PBEsol+DMFT predicts that MoOBr₂ [C2/m, #12] ((100) plane strained biaxially by +2.4%) has a Sommerfeld constant of 6.088 mJ/(mol K²). PBEsol+DMFT predicts that 3R-NbS₂ has a Sommerfeld constant of 7.458 mJ/(mol K²). Measurements on NbS2 (2H, P63/mmc) find a Sommerfeld coefficient of 18 mJ/(mol K²) (approximate value). PBEsol+DMFT gives the ScRhPtZn (1 1 0) surface [F4̄3m, #216] (4.4 Å thick) a Sommerfeld constant of 3.040 mJ/(mol K²). PBEsol+DMFT gives CaCoSb2 [P4/nmm] (at 6 GPa) a Sommerfeld constant of 12.536 mJ/(mol K²).